Calculated properties

| Crystal | Space group | Case | Functional | 1D u$_{rms}$(Ag) at 298 K (r2SCAN) [Å] |
|---|---|---|---|---|
| LaAgOTe | P4/nmm, no. 129 | element: Ag | r2SCAN, harmonic | 0.140 |